Computed values

triclinic Hg3OCl2 in P-1 by r²SCAN + spin-orbit coupling => SOC-induced valence-band spin splitting 0.00 meV, spin-splitting coefficient αVB 0.00 eV Å, conduction band spin-splitting energy 0.00 meV, spin-splitting coefficient αCB 0.00 eV Å
monoclinic BeCs2O2 in C2/m by r²SCAN => NN Be–O separation 1.50 Å, NN Cs–O separation 2.84 Å
monoclinic PtRuCa2O6 in C2/m by GGA-PBEsol => total magnetic moment per atom 0.15 μB per atom
orthorhombic PdCs2Te2 in Pbam by HISS => Debye characteristic temperature from elastic data 105.9 K
monoclinic PdCa4Ge in C2/c by r²SCAN => resistivity–mean free path product along the worst axis 49.7 ×10⁻¹⁶ Ω m²
Mg5SSeTe3 in R3m by SCAN+rVV10 => average volume per atom 29.4 A^3/atom
tetragonal AgRh2Ca4 in I4/mmm by r²SCAN => resistivity–mean free path product along the worst axis 20.1 ×10⁻¹⁶ Ω m²
orthorhombic Pt2MoSi3 in Pmc2_1 by r²SCAN => avg. Bader charge (Mo) 0.36 e, avg. Bader charge (Pt) -1.25 e, avg. Bader charge (Si) 0.71 e
tetragonal Cu2Ba2TeSF2 in P4mm, hole-type charge carriers by r²SCAN + spin-orbit coupling => Seebeck coefficient at 900 K and a carrier concentration of 1e+18 cm⁻³ 686 μV K⁻¹, Seebeck coefficient at 900 K and a carrier concentration of 1e+19 cm⁻³ 488 μV K⁻¹, Seebeck coefficient at 900 K and a carrier concentration of 1e+20 cm⁻³ 295 μV K⁻¹, Seebeck coefficient at 900 K and a carrier concentration of 1e+21 cm⁻³ 129 μV K⁻¹
monoclinic Rh4Nd4Ge3 in C2/c by r²SCAN => elastic stiffness constant C44 47.8 GPa, elastic stiffness constant C55 46.6 GPa, elastic stiffness constant C66 38.8 GPa, elastic stiffness constant C15 -8.6 GPa, elastic stiffness constant C25 14.0 GPa, elastic stiffness constant C35 1.8 GPa
rhombohedral RhTeS2 in R-3m by r²SCAN => ΔEf -0.34 eV/atom
V8CrTa in C2/m by MACE-MPA-0 (machine-learned potential) => average volume per atom 13.7 A^3/atom
Hf3MoC4 in R-3m by r²SCAN => lightness in the CIE L*a*b* color space 72, CIELAB red-green coordinate a* 4, CIELAB b* (+ yellow, − blue) 6, CIELAB chroma C* 7
tetragonal PtPdNiCr in I-4m2 by r²SCAN => elastic stiffness constant C11 272 GPa, elastic stiffness constant C12 139 GPa, elastic stiffness constant C13 153 GPa, elastic stiffness constant C33 259 GPa, elastic stiffness constant C44 122 GPa, elastic stiffness constant C66 118 GPa
orthorhombic Ga5Sc3 in Pnma by r²SCAN => avg. Bader charge (Sc) 1.46 e, avg. Bader charge (Ga) -0.88 e
BaNb4O6 in P4/mmm by r²SCAN => electron occupation of the 5p subshell per barium atom 5.9, mean energy of the filled barium 5p states measured from the Fermi level -13.57 eV, electron occupation of the 4d subshell per niobium atom 3.4, mean energy of the filled niobium 4d states measured from the Fermi level -3.61 eV, electron occupation of the 2p subshell per oxygen atom 4.9, mean energy of the filled oxygen 2p states measured from the Fermi level -5.82 eV
CsRb2CuO2 in Pnnm by r²SCAN+rVV10 => electron DOS effective mass 0.56 m_e, effective conduction band density of states (300 K) 1.1e+19 cm⁻³, energy distance from the lowest conduction band to the next 0.94 eV, effective mass of a hole (m*h) 12 m_e, density of states effective mass of holes 21 m_e, valence-band effective DOS at 300 K 2.4e+21 cm⁻³
monoclinic PtGe2Te2Se2 in C2/m, (001) facet, outermost layer Se, subsurface GeTe by r²SCAN+rVV10 => cleavage energy Ecl 22.0 meV/Å², mean in-plane tensile surface stress 0.3 N/m
orthorhombic BiAu3Sr2 in Fmmm by r²SCAN => dNN(Au–Au) 2.74 Å, NN Au–Bi separation 2.83 Å, NN Sr–Au separation 3.34 Å
rhombohedral CdMgCs2Br6 in R-3m by r²SCAN+rVV10 => electron DOS effective mass 0.47 m_e, effective conduction band density of states (300 K) 8e+18 cm⁻³, energy distance from the lowest conduction band to the next 0.88 eV, effective mass of a hole (m*h) 2.6 m_e, density of states effective mass of holes 2.3 m_e, valence-band effective DOS at 300 K 8.7e+19 cm⁻³
amorphous zirconium-tungsten-silicon alloy (67 at.% Zr, 28 at.% W and 5 at.% Si) by r²SCAN (remark: a learned potential made the glass) => specific mass 9.12 g/cm3
tetragonal Zr4HfC4 in I4/m by r²SCAN, at 300 K with vibrations => equilibrium volume at 300 K (r2SCAN + phonons) 14.57 A^3/atom
Zr2Fe3Ge in P63/mmc, (10-12) surface, ending in Zr over 2 Fe, Zr and Fe by r²SCAN => local magnetic moment of the topmost Zr atoms 0.56 μ_B, local magnetic moment of the topmost Fe atoms 2.75 μ_B
pre-perovskite TiPbO3 by r²SCAN => conduction-band effective mass 1.10 m_e
monoclinic PtGeO4 in C2/m, T = 300 K by r²SCAN+rVV10 => κL ∥ a (within one 100 nm grain) 8.8 W m⁻¹ K⁻¹, lattice contribution to the thermal conductivity along b within one grain of size 100 nm 45 W m⁻¹ K⁻¹, c-axis lattice thermal conductivity of a single 100 nm grain 29 W m⁻¹ K⁻¹
orthorhombic MnEuCsO3 in Cmcm by HSE => calculated Eg 1.66 eV
hexagonal In2Ni4ZrHf in P-6m2 by r²SCAN => bare intraband plasma frequency ħω_p 4.37 eV, smallest principal value of unscreened ħω_p 3.95 eV, energy of the lowest plasmon mode 13.72 eV, total solar absorptance of an opaque surface 48 %, daylight transmission at 10 nm thickness 30 %, energy width ΔE of the hyperbolic window 0.00 eV
Be2GeSiP4 in I-4, As on Si's site by r²SCAN with HSE06 band edges => emission FWHM at 300 K for hole capture in charge state 0 0.25 eV
monoclinic Cr2NiO7 in P2_1, (001) facet by r²SCAN+U => surface formation energy 0.30 J/m2
tetragonal Pt3V2 in I4/mmm by GGA-PBEsol => average volume per atom 14.0 A^3/atom
rhombohedral NaScS2 in R-3m, fixed ScCuS2 cell by r²SCAN => average nearest-neighbor distance 2.342 Å, ⟨d⟩ from the Na site to its 2 NNs 2.290 Å
orthorhombic NiBiTe in Pmn2_1 by r²SCAN => elastic stiffness constant C11 125 GPa, elastic stiffness constant C12 61.2 GPa, elastic stiffness constant C13 41.9 GPa, elastic stiffness constant C22 124 GPa, elastic stiffness constant C23 62.2 GPa, elastic stiffness constant C33 147 GPa